Formula, Space group, Functional, Unit cell volume (Z = 2) [Å³], Volume per atom [Å³]
orthorhombic MgZr₃, "Pmmn, orthorhombic", SevenNet-l3i5 (machine-learned potential), 180.8, 22.60